{"compound": "Ni6Ge2Sb", "space_group": "P-62m", "method": "r2SCAN", "elastic constant (C11) [GPa]": 281, "elastic constant (C12) [GPa]": 153, "elastic constant (C13) [GPa]": 138, "elastic constant (C33) [GPa]": 168, "elastic constant (C44) [GPa]": 63.9}
{"compound": "VSe2", "space_group": "Fmm2", "method": "r2SCAN+rVV10", "energy above hull [meV/atom]": 10, "cohesive energy [eV/atom]": 4.29, "density [g/cm³]": 5.56}
{"compound": "MgSeO4", "space_group": "Cmcm", "system": "T/K = 600", "method": "r2SCAN", "frequency below which heat is carried (50%) [cm-1]": 93, "frequency below which heat is carried (90%) [cm-1]": 236}
{"compound": "MgNb4Ru5", "space_group": "P4/mmm", "method": "r2SCAN", "wavelength (dip in reflectance) [nm]": 740, "reflectance (dip in reflectance) [%]": 52}